Formula	Symmetry	System	Method	Result
Ba5Ta4O15	P-3m1	(10-10) surface, ending in half a plane of O over Ba2TaO2, from the bulk band edges	r2SCAN meta-GGA	surface electron affinity χ 2.01 eV
MgZnCoF6	P-31c, #163	-	HSE06 hybrid DFT	clamped-ion dielectric permittivity ε(∞) 2.22; refractive index (RI) 1.49; linear birefringence 0.045; below-gap reflectance 0.039; electronic polarizability 6.90 Å³ per formula unit
BS	P-3m1, #164	-	r²SCAN+rVV10	Pugh ratio (K/G) 1.39; vl 6.64 km/s; speed of sound (transverse waves) 4.03 km/s; Debye velocity 4.45 km/s; θD 551 K; minimum lattice thermal conductivity 1.4 W/m·K
TaTiSn2Se8	C2/m, #12	-	r2SCAN meta-GGA	density ρ 5.849 g cm⁻³; ⟨dNN⟩ 2.612 Å; lattice parameter a 13.14 Å; length of lattice vector b 7.755 Å; unit cell dimension c 7.339 Å; conventional unit cell angle β 123.6 °